{"compound": "α-quartz SiO2", "space_group": "P3221", "system": "C on O's site next to interstitial Na", "method": "HSE06", "remark": "C_O–Na_i(+2) may not be converged; C_O–Na_i(+1) is lower with its parts further apart", "(+/2+) level relative to the valence band maximum [eV]": 1.48, "(+/2+) level's depth below the conduction band minimum [eV]": 6.30}
{"compound": "rhombohedral Ca2Ag9Sn", "space_group": "R-3m", "method": "r2SCAN", "shortest Ag–Ag distance [Å]": 2.78, "shortest Ca–Ag bond length [Å]": 3.13, "shortest Ag–Sn bond length [Å]": 3.25}
{"compound": "monoclinic CsTiTeSe", "space_group": "Cc", "method": "SCAN+rVV10", "maximum local spin moment [Bohr magnetons]": 0.907}
{"compound": "rhombohedral ScAl2CON", "space_group": "R-3m", "method": "r2SCAN", "V_zz(C) [×10²¹ V/m²]": 0.53, "η_Q(C)": 0.00, "V_zz(O) [×10²¹ V/m²]": 1.13, "η_Q(O)": 0.00, "O quadrupolar coupling constant C_Q (absolute value) [MHz]": 0.699, "highest ν_NQR(O) [MHz]": 0.210}
{"compound": "orthorhombic TiTaCo", "space_group": "Fmmm", "method": "PBEsol+DMFT", "largest local d moment surviving at long times in the paramagnet [Bohr magnetons]": 0.160, "largest instantaneous d-shell magnetic moment [Bohr magnetons]": 1.621, "QP mass enhancement": 1.180}
{"compound": "rhombohedral Mn7Co", "space_group": "R-3m", "method": "r2SCAN", "elastic constant C13 [GPa]": 22.28, "elastic constant C33 [GPa]": 219.8, "elastic constant C44 [GPa]": 37.83, "maximum local spin moment [Bohr magnetons]": 3.905, "Poisson's ratio from the Hill-averaged bulk and shear moduli": 0.268, "polycrystalline longitudinal sound velocity [km s⁻¹]": 4.927}
{"compound": "SrCaRhP", "space_group": "Amm2", "method": "r2SCAN", "real permittivity ε′ at 633 nm": 7.9, "imaginary part of the dielectric constant at a wavelength of 633 nm": 17}
{"compound": "monoclinic Ba2CaAmO6", "space_group": "P21/c", "method": "r2SCAN shifted to the HSE06 gap", "static refractive index n(0)": 2.08, "high-frequency dielectric constant": 4.34, "RI at 589 nm": 2.22, "zero-frequency electronic birefringence Δn(0)": 0.051, "Δn(589 nm)": 0.063, "energy at which direct absorption first reaches 1 per micrometre [eV]": 2.40}